Simulation summary

| crystal | symmetry | method | result |
|---|---|---|---|
| rhombohedral HfZr4C2O3 | R-3m | SevenNet-0 (machine-learned potential) | unit-cell volume (hexagonal axes) 379.9 Å³; number of atoms in the cell 30 |
| Na2ScSbSeS3 | Pm | PET-OMat-S+D3(BJ) (machine-learned potential) | unit-cell volume 171.7 Å³; number of atoms in the cell 8; volume per atom 21.47 Å³ |
| rhombohedral MgSiCl6 | R-3 | PET-MAD-S 1.6 (machine-learned potential) | unit-cell volume (hexagonal axes, 24 atoms) 505.6 Å³ |
| RbNaZnF6 | P312 | optPBE-vdW | unit-cell volume (Z = 1) 161.0 Å³ |
| trigonal RbK5As2 | P3m1 | r²SCAN | unit-cell volume 304.7 Å³; number of formula units Z 1 |
| trigonal InGaN2 | P3m1 | PET-MAD-S 1.6 (machine-learned potential) | unit-cell volume (4 atoms) 53.77 Å³ |
| monoclinic Li2SnGeSe4 | Cm | r²SCAN | unit-cell volume (16 atoms) 401.4 Å³ |
| tetragonal Fe2Ni3Cu | P4/mmm | PET-OMat-S (machine-learned potential) | unit-cell volume (6 atoms) 67.20 Å³ |
| monoclinic CaIn2I4 | C2/m | LDA | unit-cell volume 506.6 Å³; number of atoms in the cell 14; volume per atom 36.19 Å³ |
| trigonal lanthanum oxyselenide (La2O2Se) | P-3m1 | GGA-PBEsol | unit-cell volume 100.5 Å³; number of atoms in the cell 5 |
| monoclinic AlNbMoO7 | P2_1 | HSE06+D3 | unit-cell volume (40 atoms) 450.4 Å³ |
| trigonal ZrSi3C2Ge2 | P3m1 | rev-vdW-DF2 | unit-cell volume 124.4 Å³; number of formula units Z 1 |
| SrIr2O6 | P-31m | SevenNet-0 (machine-learned potential) | unit-cell volume 128.6 Å³; number of formula units Z 1 |
| trigonal ZnCd2SSe2 | P3m1 | GGA-PBEsol | unit-cell volume (Z = 1) 120.3 Å³ |
| monoclinic Hg2Tl4TeO | P2/m | GGA-PBEsol | unit-cell volume (Z = 1) 228.4 Å³ |
| tetragonal Zr4O5N | P-42m | r²SCAN | unit-cell volume 113.1 Å³; number of formula units Z 1 |